* warwickite-type MgGaO(BO3): MPB, on r²SCAN+rVV10 with the gap of HSE06 smallest distance between the centers of two waveguides for 1310 nm light 3150 nm